{"formula": "2H-copper indium oxide", "sg": "P63/mmc", "xc": "PBE", "unit cell volume (Z = 2) [Å³]": 113.1, "volume per atom [Å³]": 14.14}
{"formula": "orthorhombic CdS4SiZn", "sg": "Imma", "xc": "RPBE+D3", "unit cell volume (Z = 4) [Å³]": 546.7}
{"formula": "orthorhombic AgAl2Cu2Rh3", "sg": "Pmmm", "xc": "r²SCAN+SOC", "unit cell volume (8 atoms) [Å³]": 107.0}
{"formula": "tetragonal Ge2Mn2Nd", "sg": "I4/mmm", "xc": "r2SCAN", "unit cell volume [Å³]": 190.1, "number of atoms in the cell": 10, "volume per atom [Å³]": 19.01}
{"formula": "defect chalcopyrite HgGa2S4", "sg": "I-4", "xc": "PBEsol", "unit cell volume [Å³]": 310.8, "number of atoms in the cell": 14, "volume per atom [Å³]": 22.20}
{"formula": "Ca2Pt7AlP3", "sg": "I-4m2", "xc": "r2SCAN", "unit cell volume [Å³]": 433.4, "number of atoms in the cell": 26}
{"formula": "cubic Hf2MoPd", "sg": "Fm-3m", "xc": "r2SCAN", "unit cell volume (16 atoms) [Å³]": 284.3}
{"formula": "Zr2SbAs", "sg": "P63/mmc", "xc": "r2SCAN", "unit cell volume [Å³]": 179.2, "number of atoms in the cell": 8, "volume per atom [Å³]": 22.40}
{"formula": "CaSiO3", "sg": "R-3c", "xc": "PBE", "unit cell volume (hexagonal axes) [Å³]": 427.8, "number of formula units Z": 6}
{"formula": "orthorhombic CuKPtS3", "sg": "Cmcm", "xc": "HSE06", "unit cell volume [Å³]": 491.8, "number of formula units Z": 4, "volume per atom [Å³]": 20.49}
{"formula": "orthorhombic AsSnSr4", "sg": "Cmcm", "xc": "HSE06", "unit cell volume [Å³]": 865.5, "number of formula units Z": 4}
{"formula": "monoclinic CsH2KS2", "sg": "Pm", "xc": "PBEsol", "unit cell volume [Å³]": 159.0, "number of atoms in the cell": 6, "volume per atom [Å³]": 26.50}
{"formula": "PbFCl-type BaFI", "xc": "AM05", "unit cell volume [Å³]": 173.7, "number of atoms in the cell": 6, "volume per atom [Å³]": 28.96}
{"formula": "tetragonal strontium nickel tungstate", "xc": "r²SCAN+U", "unit cell volume [Å³]": 245.8, "number of atoms in the cell": 20}
{"formula": "rock-salt ScBi", "sg": "Fm-3m", "xc": "r²SCAN+rVV10", "unit cell volume (8 atoms) [Å³]": 214.2}
{"formula": "orthorhombic F8MnTa", "sg": "Cmmm", "xc": "r²SCAN+U+rVV10", "unit cell volume (20 atoms) [Å³]": 245.0}
{"formula": "LaI2F", "sg": "I4/m", "xc": "r²SCAN+rVV10", "unit cell volume [Å³]": 1174, "number of atoms in the cell": 32}
{"formula": "hexagonal dysprosium orthogallate", "sg": "P63cm", "xc": "r2SCAN", "unit cell volume (Z = 6) [Å³]": 367.8}
{"formula": "wurtzite aluminum monophosphide", "sg": "P63mc", "xc": "PBEsol", "unit cell volume [Å³]": 81.73, "number of atoms in the cell": 4}
{"formula": "YRu2CP", "sg": "Cmcm", "xc": "PBEsol", "unit cell volume [Å³]": 285.6, "number of atoms in the cell": 20}
{"formula": "tetragonal Fe2PdZn", "sg": "P4/mmm", "xc": "PBEsol", "remark": "not the ground state", "unit cell volume [Å³]": 51.61, "number of atoms in the cell": 4}
{"formula": "Sr2PdHfO6", "sg": "P21/c", "xc": "r2SCAN", "unit cell volume (20 atoms) [Å³]": 256.4, "volume per atom [Å³]": 12.82}
{"formula": "monoclinic Cu2Ga3NiSc2Zr", "sg": "Cm", "xc": "PBEsol", "unit cell volume (Z = 4) [Å³]": 560.3}
{"formula": "tetragonal LaMn2Si2", "sg": "I4/mmm", "xc": "PET-OMat-S (machine-learned potential)", "unit cell volume (Z = 2) [Å³]": 170.5}